rhombohedral FeScF6 (R-3), keeping the FeAuF6 lattice
functional: G0W0+BSE
binding energy E_bind of the lowest momentum-direct exciton: 2.971 eV
lowest optically allowed excitonic transition energy: 7.342 eV
refractive index at λ = 589 nm from the Bethe–Salpeter equation: 1.457

BiOI monolayer on a PtTe electrode
functional: r²SCAN+rVV10 with HSE06 band edges
remark: this method failed a lab check: a barrier's change between two contacts, against spectra
p-type Schottky barrier height: 2.081 eV

rhombohedral Cs4ZnSb2 (R-3m)
functional: PET-OMAD-S (machine-learned potential)
lowest Γ-point phonon frequency excluding acoustic modes (imaginary reported as negative): 40.61 cm^-1

tetragonal LaNiAs2 (I-4m2)
functional: r2SCAN meta-GGA
density of states at the Fermi energy: 0.41 per eV per atom

trigonal MgI2(0001) on top of B3 BeTe(110)
functional: r²SCAN+rVV10
work of separation per unit area: 0.153 J/m2
minimum interfacial distance: 3.94 Å
interface dipole Δ: -0.0462 eV

alpha-quartz SiO2 (P3221), As on Si's site next to N on O's site
functional: r2SCAN meta-GGA
metastable trap level Et − Ev (0/1-): 5.34 eV

tetragonal NiRuRh6 (P4/mmm)
functional: r²SCAN + spin-orbit coupling
μ_orb of Ni (spins ∥ a): 0.061 Bohr magnetons

amorphous Zr–Ti–Bi–O (17.1 at.% Zr, 12.3 at.% Ti, 4.8 at.% Bi and 65.9 at.% O)
functional: r²SCAN+rVV10
remark: a learned potential made the glass
specific heat capacity in the harmonic approximation at 100 K: 0.177 J/g·K
specific heat capacity in the harmonic approximation at 150 K: 0.276 J/g·K
specific heat capacity in the harmonic approximation at 200 K: 0.354 J/g·K
specific heat capacity in the harmonic approximation at 250 K: 0.410 J/g·K
specific heat capacity in the harmonic approximation at 300 K: 0.451 J/g·K
specific heat capacity in the harmonic approximation at 400 K: 0.503 J/g·K